First-principles data

CsLiCdP₂O₇ (Pmc2₁) was studied in r2SCAN, where its energy separation ΔE to the next valence band equals 0.00 eV.
Ca₂LaSbO₆ (P2₁/c) was studied in r2SCAN, where its energy separation ΔE to the next valence band equals 0.07 eV.
chalcopyrite AgInTe₂ was studied in r2SCAN+rVV10, where its energy separation ΔE to the next valence band equals 0.03 eV.
Within r2SCAN+rVV10, RbAcS₂ (R3̄m) is found to have an energy separation ΔE to the next valence band of 0.00 eV.
RbK₃Te₂ (P4̄m2) was studied in r2SCAN+rVV10, where its energy separation ΔE to the next valence band equals 0.00 eV.